First-principles data

We ran r2SCAN meta-GGA on monoclinic Al6 Ni1 Ti1 (C2) (under uniaxial strain of -2.4% in the [100] direction) and found that its first-shell Al bond distance (max.) is 2.873 angstrom and its avg. transverse strain ε$_T$ is 0.622 %.
We ran r2SCAN meta-GGA on monoclinic Al1 N2 Sc1 (C2/m) (+3% (100) biaxial strain) and found that its first-shell Al bond distance (max.) is 2.306 angstrom and its strain along the (100) plane normal is -0.991 %.